DFT results

[linear response in r2SCAN] Sc3PbS (space group Cmcm): electron-phonon coupling λ = 0.57
[linear response in r2SCAN] Pd12P2H5 (space group Pmm2, orthorhombic), spin-orbit: if heavy: electron-phonon coupling λ = 0.60
[linear response in r2SCAN] Al2Ni5Ge (space group Cmmm, orthorhombic), spin-orbit: if heavy: electron-phonon coupling λ = 0.26
[linear response in r2SCAN] In2Mg5Ba (space group Immm, orthorhombic), spin-orbit: if heavy: electron-phonon coupling λ = 0.30
[linear response in r2SCAN] Ga8Ag3Tb3 (space group Immm, orthorhombic): electron-phonon coupling λ = 0.24
[linear response in r2SCAN] TiNb3V7Mo (space group P3m1): electron-phonon coupling λ = 0.42
[linear response in r2SCAN] Ti7Ga2O6 (space group C2/m, monoclinic): electron-phonon coupling λ = 0.38
[linear response in r2SCAN] Tc5Si3 (space group P4/mmm, tetragonal): electron-phonon coupling λ = 0.51
[linear response in r2SCAN] CaC6 (space group P63/mmc, hexagonal), spin-orbit: if heavy: electron-phonon coupling λ = 0.86; vs expt.: CaC6 (R-3m): electron–phonon coupling constant 0.7 (specific heat)